Calculated properties

r2SCAN predicts that Mg₄Sb₂N (I4/mmm) has a cell volume V of 270.1 Å³ and a number of formula units Z of 2. PBEsol gives CaMgH₂N₂ (Pnnm) a unit-cell volume (12 atoms) of 111.5 Å³. r²SCAN+rVV10 gives Ti2CoPt2Si4 (P-3m1) a unit cell volume (Z = 1) of 139.1 Å³. r2SCAN predicts that SrCoN (P4/mmm) has a cell volume V (Z = 1) of 52.02 Å³ and a volume per atom of 17.34 Å³. MACE-MPA-0 (machine-learned potential) predicts that Pb2ZnS3 (I4/mmm) has a cell volume V (Z = 2) of 315.7 Å³. r²SCAN+rVV10 predicts that Au₂CmBr₅ (Pmmn) has a cell volume of 473.0 Å³ and a number of atoms in the cell of 16. PBE predicts that bcc sodium has a unit-cell volume of 74.97 Å³ and a number of atoms in the cell of 2. r2SCAN predicts that KAgCdS₂ (P2/c) has a cell volume V of 264.3 Å³ and a number of atoms in the cell of 10.